DFT results

| compound | space group | case | expt. | functional | remark | result |
|---|---|---|---|---|---|---|
| CsAg2AuS2 | C2/m | - | - | r2SCAN+rVV10 | - | energy above hull 5 meV/atom; cohesive energy 3.36 eV/atom; density 5.97 g/cm³; formation energy with spin-orbit coupling -0.508 eV/atom |
| sternbergite (AgFe2S3) | Cmce | - | - | DFT-r2SCAN | - | mean Bader basin volume (Ag) 20.9 Å³; mean Bader basin volume (Fe) 12.0 Å³; mean Bader basin volume (S) 26.2 Å³ |
| amorphous silicon calcium oxynitride (Si0.69Ca0.31O0.759N0.621) | - | - | - | r2SCAN+rVV10 | a learned potential made the glass | harmonic heat capacity (500 K) 0.914 J/(g K); harmonic heat capacity (600 K) 0.968 J/(g K) |
| Mg5ZnGa2 | P63/mmc | - | - | DFT-r2SCAN | - | resistivity times mean free path along worst axis 28.7 ×10⁻¹⁶ Ω m² |
| SrRuGa | P4/nmm, #129 | - | - | MACE-MPA-0 (machine-learned potential) | - | shear modulus (Hill average) 20.26 GPa; Young's modulus (Hill average) 47.42 GPa; elastic constant C11 91.33 GPa; elastic constant C12 21.34 GPa; elastic constant C13 13.30 GPa; elastic constant C33 15.40 GPa |
| Mg2InWO6 | P1 | - | - | r2SCAN+U and HSE06 | - | largest shear thickness coupling k2 4.6 %; largest clamped film e31f 1.22 C/m²; largest harvesting figure 9.5 GPa |
| MgHg4SeTe4 | Imm2, #44 | - | - | HISS | - | theoretical band gap 0.65 eV |
| Sr2SnS4 | Cmmm, #65 | - | Sr2SnS4 (orthorhombic): density = 3.66 g/cm³ (alternative orthorhombic cell, X-ray density) | r2SCAN+rVV10 | - | energy above hull 83 meV/atom; cohesive energy 4.39 eV/atom; density 3.49 g/cm³; formation energy with spin-orbit coupling -1.582 eV/atom |
| Hf2Ti2Ni4SiGe3 | Cm, #8 | - | - | DFT-PBEsol | - | volume 15.2 Å³ per atom |
| CuCdGaS3 | Cm, #8 | - | - | DFT-r2SCAN | - | elastic constant (C46) -7.7 GPa |
| Sr6Sc2Al4O15 | C2, #5 | substitutional zirconium on the scandium site (Zr_Sc) | - | DD-RSH-CAM | - | transition level above valence band (+1/-1) 6.51 eV; transition level below conduction band (+1/-1) 0.95 eV |
| Pb3Sn2S3Se2 | I4mm, #107 | (110) surface, 11.8 Å film | - | HISS | - | theoretical band gap 1.92 eV |
| FeCo6Ni5 | Immm, #71 | - | - | DFT-r2SCAN | - | formation energy -0.01 eV per atom |
| AsHSe2 | P-1, #2 | - | - | r2SCAN with spin–orbit coupling | - | r2SCAN gap with the coupling 0.25 eV |
| In3BSbAs3 | R3m | - | - | PET-OMat-S (machine-learned potential) | - | formation energy 0.02 eV per atom |
| Ni2CuZn | P4/mmm | - | - | DFT-r2SCAN | - | resistivity times mean free path along worst axis 14.4 ×10⁻¹⁶ Ω m² |
| ScPSe3S | P-1, #2 | substitutional fluorine on the sulfur site (F_S), in the growth that favours it most | - | r2SCAN+rVV10 with HSE06 band edges | - | formation energy with Fermi level in mid gap 1.40 eV |
| ordered SrSe0.5S0.5 | R-3m, #166 | at 300 K | - | r2SCAN+rVV10 | - | median free path (heat carriers) 36 nm; median speed (heat carriers) 2.2 km/s; median lifetime (heat carriers) 14 ps |
| Ba5PI5 | C2/m | - | - | r2SCAN+rVV10 | - | nearest neighbours (Ba–P) 3.10 Å; nearest neighbours (Ba–I) 3.43 Å |
| C20H12N4S4 | P-1, #2 | - | - | r2SCAN+rVV10 | - | energy above hull 270 meV/atom; cohesive energy 5.24 eV/atom; density 1.57 g/cm³ |
| KAgS2 | C2/c, #15 | - | - | r2SCAN+rVV10 | - | volume 25.9 Å³ per atom |
| Cu2AgZn | P4/mmm | - | - | DFT-PBEsol | - | lowest optical phonon at the zone centre (negative if imaginary) 127.4 cm⁻¹ |
| InCrS3 | P21/m, #11 | - | - | r2SCAN+rVV10 | - | theoretical band gap 1.09 eV |
| LaBiSb2 | P4/mmm, #123 | - | - | r2SCAN+rVV10 | - | interband ε2 (3 eV) 14; interband ε2 (5 eV) 6.3 |